Simulation summary

According to DFT-LDA, NaMgP (P4/nmm) has a calculated band gap of 1.50 eV.